Calculated properties

1. MoCoB (Pnma, orthorhombic): r2SCAN+rVV10 unit cell volume (Z = 4) 120.1 Å³
2. Li<sub>3</sub>BiSe<sub>3</sub> (R3c, rhombohedral): PBEsol conventional cell volume (hexagonal axes) 916.9 Å³, number of formula units Z 6, volume per atom 21.83 Å³
3. monoclinic ZrO2 (P21/c): HSE06 cell volume (12 atoms) 140.7 Å³, volume per atom 11.73 Å³
4. CF2OS (P21/c): rVV10 (remark: doubtful) cell volume 304.5 Å³, number of atoms in the cell 20, volume per atom 15.22 Å³
5. HfGaAl2 (I4/mmm): optB88-vdW unit cell volume 139.9 Å³, number of atoms in the cell 8
6. cubic cesium hexabromostannate(IV): PBE unit cell volume (36 atoms) 1421 Å³, volume per atom 39.47 Å³
7. AgO<sub>4</sub>I (I-42m, tetragonal): vdW-DF unit-cell volume (Z = 2) 212.1 Å³
8. AlGaO3 (R3c): MACE-MPA-0 (machine-learned potential) unit cell volume (hexagonal axes, Z = 6) 279.4 Å³, volume per atom 9.312 Å³
9. NaNbF6 (Fm-3m): r2SCAN+U volume of the unit cell 582.4 Å³, number of atoms in the cell 32, volume per atom 18.20 Å³
10. As<sub>2</sub>SeOBr<sub>2</sub> (Pm, monoclinic): HSE06+D3 volume of the conventional unit cell 152.2 Å³, number of atoms in the cell 6, volume per atom 25.37 Å³
11. NpP (Fm-3m): OFR2 unit cell volume (Z = 4) 176.8 Å³
12. Tl2HgS2 (I4/mmm): r2SCAN+rVV10 conventional cell volume 300.5 Å³, number of atoms in the cell 10
13. RbCuCoO<sub>2</sub> (Fmmm, orthorhombic): r2SCAN+U conventional cell volume 702.8 Å³, number of formula units Z 8
14. AgBiS<sub>2</sub> (silver bismuth sulphide) (P-31m, trigonal): r2SCAN+D4 volume of the conventional unit cell (Z = 3) 267.0 Å³
15. Ta<sub>2</sub>AsP (Cm, monoclinic): PBEsol unit cell volume (16 atoms) 260.6 Å³
16. In<sub>2</sub>GaP<sub>2</sub>As (Imm2, orthorhombic): PBEsol cell volume V (Z = 2) 292.8 Å³, volume per atom 24.40 Å³
17. Ga<sub>5</sub>AlP<sub>4</sub>As<sub>2</sub> (Cm, monoclinic): PBEsol cell volume (24 atoms) 503.2 Å³
18. NaSnSb (R3m, rhombohedral): r2SCAN conventional cell volume (hexagonal axes, 9 atoms) 287.3 Å³, volume per atom 31.92 Å³
19. TiIrRhPt (Pmmm, orthorhombic): PET-MAD-S 1.6 (machine-learned potential) cell volume V (4 atoms) 57.51 Å³
20. Sc<sub>4</sub>GeN<sub>3</sub> (P6<sub>3</sub>/mmc, hexagonal): r2SCAN+rVV10 unit-cell volume 211.5 Å³, number of formula units Z 2
21. FeTlAl (I4mm, tetragonal): PET-OMat-S (machine-learned potential) unit-cell volume (6 atoms) 101.9 Å³
22. GeSi<sub>11</sub>C<sub>2</sub> (R3m, rhombohedral): PBEsol conventional cell volume (hexagonal axes, 42 atoms) 724.8 Å³
23. NaNi<sub>2</sub>CoO<sub>4</sub> (P2<sub>1</sub>/m, monoclinic): r2SCAN+U+rVV10 volume of the conventional unit cell (Z = 2) 146.2 Å³
24. BaCaSeTe (R3m): HSE06 conventional cell volume (hexagonal axes) 412.0 Å³, number of formula units Z 3, volume per atom 34.33 Å³
25. α-elemental tin (Fd-3m, cubic): PBE unit cell volume (8 atoms) 294.5 Å³
26. NaB<sub>2</sub>F<sub>7</sub> (Cm, monoclinic): r2SCAN unit cell volume (20 atoms) 287.2 Å³
27. CoRh<sub>7</sub> (Fm-3m, cubic): LDA (remark: not the ground state; doubtful) unit cell volume 411.2 Å³, number of atoms in the cell 32
28. alpha-Sr<sub>2</sub>VO<sub>4</sub> (I4/mmm, tetragonal): PBEsol cell volume V (Z = 2) 179.5 Å³, volume per atom 12.82 Å³
29. V<sub>2</sub>FeSi (Ama2, orthorhombic): r2SCAN cell volume 192.8 Å³, number of formula units Z 4, volume per atom 12.05 Å³
30. Zr<sub>4</sub>Al<sub>2</sub>CN (P-3m1, trigonal): PET-OMat-S (machine-learned potential) cell volume (Z = 1) 135.9 Å³
31. HgTeO<sub>3</sub> (mercuric tellurite) (P2<sub>1</sub>, monoclinic): r2SCAN+rVV10 unit cell volume 474.9 Å³, number of atoms in the cell 30, volume per atom 15.83 Å³
32. Mg<sub>5</sub>Zn<sub>2</sub>S<sub>7</sub> (Immm, orthorhombic): vdW-DF-cx unit cell volume 492.5 Å³, number of formula units Z 2